formula & space group & functional & remark & net moment per formula unit [μB] \\
\hline
PbO-type ferrous telluride & - & vdW-DF2 & in its own antiferromagnetic order & 0.00 \\
cubic K$_2$NpO$_6$Ta & Fm$\bar{3}$m, no. 225 & r2SCAN+U & - & 0.00 \\
trigonal Cd$_5$CuO$_6$ & P31m, no. 157 & revTPSS & another spin order may be lower & 1.02 \\
rhombohedral Co$_2$Fe$_2$Pd$_3$ & R3m, no. 160 & HSEsol & another spin order may be lower & 11.52 \\
tetragonal CIn$_2$Ir$_2$Ni$_4$ & P4/mmm, no. 123 & r2SCAN & - & 0.00 \\
orthorhombic CoNiPd$_2$ & Pmmm, no. 47 & PBEsol & another spin order may be lower & 3.35 \\
orthorhombic Ca$_3$Mn$_2$O$_5$ & Immm, no. 71 & LDA+SOC & another spin order may be lower & 6.46 \\
rhombohedral Ag$_3$Fe$_3$O$_4$ & R$\bar{3}$m, no. 166 & PBEsol+SOC & not the ground state & 10.98 \\